First-principles data

Task: estimate the MACE-MPA-0 (machine-learned potential) result for V<sub>3</sub>Zn (space group Pm-3n, No. 223).
Answer: lowest zone-center optical phonon frequency (negative if imaginary) -28.51 cm⁻¹

Task: estimate the PBEsol result for Ba<sub>2</sub>InO<sub>3</sub>F (space group P4/nmm, No. 129).
Answer: lowest zone-center optical phonon frequency (negative if imaginary) 40.29 cm⁻¹

Task: estimate the PBEsol result for ordered ZnSe<sub>0.8</sub>Te<sub>0.2</sub> (space group R3m, No. 160).
Answer: lowest zone-center optical phonon frequency (negative if imaginary) 33.27 cm⁻¹, average κ<sub>L</sub> at 300 K 11.19 W m-1 K-1, phonon thermal conductivity perpendicular to the c-axis at 300 K 12.39 W m-1 K-1 and orientation-averaged phonon thermal conductivity at 300 K for isotopically pure material 11.67 W m-1 K-1

Task: estimate the optPBE-vdW result for TeSe<sub>2</sub> (space group C2, No. 5) (ε_[010] = -1.6%, uniaxial) (remark: doubtful: it relaxed to a cell whose proportions differ from the given one's by over 8%).
Answer: lowest zone-center optical phonon frequency (negative if imaginary) 98.28 cm⁻¹

Task: estimate the PBEsol result for HfV2N (space group P4/nmm) (on the lattice of TiV2N).
Answer: lowest zone-center optical phonon frequency (negative if imaginary) 56.10 cm⁻¹

Task: estimate the PBEsol result for In<sub>2</sub>GaNSb<sub>2</sub> (space group P3m1, No. 156).
Answer: lowest zone-center optical phonon frequency (negative if imaginary) 20.79 cm⁻¹

Q: What does PET-OMAD-S (machine-learned potential) give for MgCuZn<sub>2</sub>Se<sub>4</sub> (space group I-42m, No. 121)?
A: The lowest zone-center optical phonon frequency (negative if imaginary) is 73.77 cm⁻¹.

Task: estimate the PBEsol result for TaNbCuAl<sub>3</sub> (space group R3m, No. 160) (ε_[1-100] = +1%, uniaxial).
Answer: lowest zone-center optical phonon frequency (negative if imaginary) 117.4 cm⁻¹

Task: estimate the r2SCAN result for SiCN2 (space group Pmn21) (+1% biaxial strain in the (001) plane).
Answer: lowest zone-center optical phonon frequency (negative if imaginary) 135.8 cm⁻¹, mean clamped-ion dielectric constant 5.135 and long-wavelength refractive index n<sub>∞</sub> averaged over polarisation directions 2.266

Q: What does r2SCAN give for Fe<sub>8</sub>Li<sub>3</sub>ZnGe<sub>4</sub> (space group I4/mmm, No. 139) (remark: doubtful: it relaxed to a cell whose proportions differ from the given one's by over 8%)?
A: The lowest zone-center optical phonon frequency (negative if imaginary) is 29.10 cm⁻¹.

Task: estimate the LDA result for H5NCl2 (space group Imm2) (at 2 GPa).
Answer: lowest zone-center optical phonon frequency (negative if imaginary) 107.9 cm⁻¹

Q: What does PBEsol give for MgTiF<sub>6</sub> (space group Fm-3m, No. 225)?
A: The lowest zone-center optical phonon frequency (negative if imaginary) is 11.10 cm⁻¹, the mean clamped-ion dielectric constant is 2.235, the long-wavelength refractive index n<sub>∞</sub> averaged over polarisation directions is 1.495 and the birefringence (n<sub>e</sub> − n<sub>o</sub>) is 0.000.

Task: estimate the PET-OMat-S (machine-learned potential) result for IrAl<sub>4</sub> (space group R-3m, No. 166).
Answer: lowest zone-center optical phonon frequency (negative if imaginary) 79.70 cm⁻¹

Task: estimate the r2SCAN result for Bi2N (space group I41/amd).
Answer: lowest zone-center optical phonon frequency (negative if imaginary) -208.2 cm⁻¹

Task: estimate the HSE06 result for ordered Si<sub>0.5</sub>Ge<sub>0.5</sub>O<sub>2</sub> (space group P1, No. 1).
Answer: lowest zone-center optical phonon frequency (negative if imaginary) 58.52 cm⁻¹

Task: estimate the PET-MAD-S 1.6 (machine-learned potential) result for InB<sub>3</sub>As<sub>2</sub>Sb<sub>2</sub> (space group P-4m2, No. 115).
Answer: lowest zone-center optical phonon frequency (negative if imaginary) 68.32 cm⁻¹

Task: estimate the r²SCAN+D4 result for Cs<sub>2</sub>MgBrClI<sub>2</sub> (space group Immm, No. 71).
Answer: lowest zone-center optical phonon frequency (negative if imaginary) 32.89 cm⁻¹, mean clamped-ion dielectric constant 3.054 and long-wavelength refractive index n<sub>∞</sub> averaged over polarisation directions 1.748

Q: What does PBEsol give for CaCdOSe (space group P6<sub>3</sub>mc, No. 186)?
A: The lowest zone-center optical phonon frequency (negative if imaginary) is 44.61 cm⁻¹.

Q: What does r2SCAN give for Cs<sub>2</sub>ZrCl<sub>4</sub>Br<sub>2</sub> (space group C2/m, No. 12)?
A: The lowest zone-center optical phonon frequency (negative if imaginary) is 34.86 cm⁻¹, the mean clamped-ion dielectric constant is 3.027 and the long-wavelength refractive index n<sub>∞</sub> averaged over polarisation directions is 1.740.

Task: estimate the PBEsol result for BaGa<sub>2</sub>Sn<sub>3</sub> (space group P6/mmm, No. 191).
Answer: lowest zone-center optical phonon frequency (negative if imaginary) 34.40 cm⁻¹

Task: estimate the PBEsol result for TiNbMo<sub>3</sub> (space group R3m, No. 160).
Answer: lowest zone-center optical phonon frequency (negative if imaginary) 189.3 cm⁻¹, basal-plane resistivity due to electron-phonon scattering at 300 K 10.46 μΩ·cm, phonon-limited resistivity along the c axis at 300 K 11.16 μΩ·cm, electron-phonon interaction constant lambda 0.328 and conduction-electron mean free path at 300 K 8.690 nm

Task: estimate the PBEsol result for CuNb2Sb3 (space group P-4m2) (+1.5% uniaxial strain along [001], other dimensions held).
Answer: lowest zone-center optical phonon frequency (negative if imaginary) 89.36 cm⁻¹

Task: estimate the PBEsol result for Cu<sub>3</sub>TaS<sub>2</sub>Te<sub>2</sub> (space group Cmm2, No. 35) (at p = 4 GPa).
Answer: lowest zone-center optical phonon frequency (negative if imaginary) 64.04 cm⁻¹, mean clamped-ion dielectric constant 9.510 and long-wavelength refractive index n<sub>∞</sub> averaged over polarisation directions 3.084

Q: What does r2SCAN give for Fr<sub>2</sub>MoAgBr<sub>6</sub> (space group Fm-3m, No. 225)?
A: The lowest zone-center optical phonon frequency (negative if imaginary) is 35.31 cm⁻¹.